Computed values

| formula | method | result |
|---|---|---|
| tetragonal Ba$_{2}$ZnN$_{2}$ (001) grown on orthorhombic antimony trisulfide (100) | r2SCAN+rVV10 with HSE06 band edges | barrier height for holes going from Ba$_{2}$ZnN$_{2}$ to Sb$_{2}$S$_{3}$ 1.14 eV; barrier height for electrons going from Sb$_{2}$S$_{3}$ to Ba$_{2}$ZnN$_{2}$ 0.54 eV |
| rhombohedral magnesium cyanamide (01-12) grown on hexagonal gallium nitride (10-10) | r2SCAN+rVV10 with HSE06 band edges | barrier height for holes going from MgCN$_{2}$ to GaN -0.608 eV; barrier height for electrons going from GaN to MgCN$_{2}$ 1.22 eV |
| tetragonal zinc silicon arsenide (110) grown on orthorhombic indium monosulfide (100) | r2SCAN+rVV10 with HSE06 band edges | barrier height for holes going from ZnSiAs$_{2}$ to InS 1.70 eV; barrier height for electrons going from InS to ZnSiAs$_{2}$ 1.51 eV |
| tetragonal AgYTe$_{2}$ (100) grown on hexagonal tungsten diselenide (0001) | r2SCAN+rVV10 with HSE06 band edges | barrier height for holes going from AgYTe$_{2}$ to WSe$_{2}$ -0.775 eV; barrier height for electrons going from WSe$_{2}$ to AgYTe$_{2}$ -0.753 eV |
| cubic germanium (111) grown on tetragonal silver tetrafluoroaurate (112) | r2SCAN+rVV10 with HSE06 band edges | barrier height for holes going from Ge to AgAuF$_{4}$ 1.80 eV; barrier height for electrons going from AgAuF$_{4}$ to Ge 0.17 eV |
| cubic ScPdSb (110) grown on cubic gallium nitride (110) | r2SCAN+rVV10 with HSE06 band edges | barrier height for holes going from ScPdSb to GaN 2.20 eV; barrier height for electrons going from GaN to ScPdSb -0.40 eV |
| cubic strontium sulfide (100) grown on tetragonal platinum(II) sulfide (101) | r2SCAN+rVV10 with HSE06 band edges | barrier height for holes going from SrS to PtS -1.49 eV; barrier height for electrons going from PtS to SrS 0.363 eV |
| cubic strontium oxide (100) grown on trigonal Cs$_{2}$PtC$_{2}$ (10-10) | r2SCAN+rVV10 with HSE06 band edges | barrier height for holes going from SrO to Cs$_{2}$PtC$_{2}$ -2.25 eV; barrier height for electrons going from Cs$_{2}$PtC$_{2}$ to SrO 1.01 eV |